Compound & Symmetry & System & Method & Result \\
\hline
Ta2Sr2O7 & Cmcm, orthorhombic & hole transport & r²SCAN + SOC & Seebeck coefficient at 600 K (doping 1e+18 per cm³) 765 μV/K; Seebeck coefficient at 600 K (doping 1e+19 per cm³) 566 μV/K; Seebeck coefficient at 600 K (doping 1e+20 per cm³) 369 μV/K; Seebeck coefficient at 600 K (doping 1e+21 per cm³) 180 μV/K \\
ordered Mg0.25Cd0.75Te & P3m1, trigonal & - & PBEsol & lowest optical phonon at the zone centre (negative if imaginary) 23.28 cm⁻¹; mean lattice thermal conductivity at 300 K 4.233 W/(m K); lattice thermal conductivity across the c axis at 300 K 4.473 W/(m K); mean lattice thermal conductivity at 300 K with a single isotope of each element 4.296 W/(m K) \\